InGaSSe (Pmn21), (100) surface, 9.7 Å film | PBEsol | specific surface energy: 0.56 J/m^2
CaZrRh2 (P4/mmm) | r2SCAN | V/N: 18.9 A^3/atom
KCoUSe$_{3}$ (Cmcm, No. 63) | r2SCAN+rVV10 | abs(m$_{spin}$) on Co (SOC): 1.88 μB | abs(m$_{spin}$) on U (SOC): 1.88 μB
Mg$_{2}$YSi$_{2}$ (P4/mmm, No. 123), under biaxial strain of -1.6% in the (001) plane | PET-OMAD-S (machine-learned potential) | lowest q = 0 optical phonon frequency ν$_{opt}$ (minus sign if imaginary): 137.7 1/cm
Zr6Pb2O (P4/mnc) | r2SCAN | plasma frequency ω$_{p}$: 2.12 eV | rms band velocity at the Fermi level: 2.45 ×10⁵ m/s | resistivity–mean free path product (ρλ): 29.4 ×10⁻¹⁶ Ω m² | lowest plasma frequency ω$_{p}$: 2.09 eV | highest plasma frequency ω$_{p}$ in any direction: 2.16 eV | product of resistivity and electron mean free path along the most favourable axis: 27.7 ×10⁻¹⁶ Ω m²
Ru(10$\bar{1}$0) on top of Ba$_{2}$ZrO$_{4}$(001) | r2SCAN+rVV10 (remark: this method failed a lab check: work of separation) | interface separation energy: 1.74 J/m^2
P-4m2 InGaAs2(112) [zincblende (110)] on I-42d ZnSnAs2(110), fit 2 | r2SCAN+rVV10 (remark: not checked against measurements) | hole barrier from InGaAs$_{2}$ into ZnSnAs$_{2}$: -0.03 eV | electron barrier from ZnSnAs$_{2}$ into InGaAs$_{2}$: -0.07 eV
Tl$_{2}$Ti$_{4}$O$_{9}$ (C2/m, No. 12) | r2SCAN | per-atom electron population of the occupied Tl(6s) states: 1.8 | occupied Tl 6s band center relative to the valence band maximum: -2.73 eV | per-atom electron population of the occupied Tl(6p) states: 0.6 | occupied Tl 6p band center relative to the valence band maximum: -2.79 eV | per-atom electron population of the occupied Ti(3d) states: 2.0 | occupied Ti 3d band center relative to the valence band maximum: -3.14 eV
TaPd$_{4}$Au$_{3}$ (C2/m, No. 12) | r2SCAN | distance between the nearest tantalum and palladium atoms: 2.74 Å | distance between the nearest palladium and gold atoms: 2.76 Å
AgMn(PO$_{4}$)$_{2}$ (C2/m, No. 12) | r2SCAN+U | ΔE$_{hull}$: 16 meV atom⁻¹ | ρ$_{calc}$: 4.23 g/cc
Cu10Sn3 (P63/m) | r2SCAN | unscreened free-carrier plasma energy ħω_p: 6.10 eV | lowest principal unscreened plasma frequency: 5.69 eV | negative of the ratio of the real to the imaginary part of the permittivity at 633 nm: 0.78 | percentage of solar radiation absorbed by an opaque slab: 31 % | luminous transmittance T$_{lum}$ for a 10 nm thin film: 25 % | avg. Im ε$_{inter}$ for λ from 800 to 2500 nm: 28
YbMnSb$_{2}$ (P4/nmm, No. 129) | r2SCAN | shear modulus of elasticity: 33.1 GPa | Young modulus: 80.1 GPa | Poisson ratio (ν): 0.21 | ρ$_{calc}$: 7.90 g/cc | bulk modulus B: 44.4 GPa | Ranganathan–Ostoja-Starzewski anisotropy index: 0.26